First-principles data

formula & symmetry & method & result \\
\hline
rhombohedral Cd4SnTe5 & R-3m & LDA & unit cell volume (hexagonal axes) 817.5 Å³; number of formula units Z 3; volume per atom 27.25 Å³ \\
orthorhombic ZnTeO4 & Cmmm & r2SCAN & unit cell volume 136.1 Å³; number of formula units Z 2 \\
trigonal Rh3NiGa2 & P-3m1 & HSE06 & unit cell volume 79.47 Å³; number of formula units Z 1; volume per atom 13.24 Å³ \\
tetragonal Ba2PtO2F2 & I4/mmm & PBEsol & unit cell volume (14 atoms) 238.5 Å³; volume per atom 17.04 Å³ \\